Task: estimate the r²SCANh result for S3SbSc in Pnma, no. 62.
Answer: unit cell volume (Z = 4) 443.6 Å³

Task: estimate the r2SCAN result for CoIr2Zn in R3m, no. 160.
Answer: volume of the unit cell (hexagonal axes, 12 atoms) 160.1 Å³ and volume per atom 13.34 Å³

Task: estimate the PET-OMat-S+D3(BJ) (machine-learned potential) result for AsNb2O10Ta in P-4, no. 81.
Answer: volume of the conventional unit cell 188.8 Å³ and number of formula units Z 1

Q: What does PET-OMat-S (machine-learned potential) give for L12 NbZn3?
A: The unit cell volume (4 atoms) is 61.26 Å³ and the volume per atom is 15.32 Å³.